DFT results

crystal	symmetry	theory	mean Bader charge on zirconium atoms [e]	mean Bader charge on tantalum atoms [e]	mean Bader charge on rhodium atoms [e]
Zr5TaRh6	C2/m, monoclinic	r2SCAN	1.63	1.38	-1.59